Calculated properties

Crystal  Symmetry  Method  Average discharge voltage to a 1.5 V cutoff vs. Li metal [V]  Specific capacity for lithium down to 1.5 V [mAh/g]  Volume change on Li uptake down to 1.5 V [%]  Capacity fraction attributable to Cu if fully reduced [%]
BaCu2O2  I41/amd  r²SCAN  1.99  181  8  100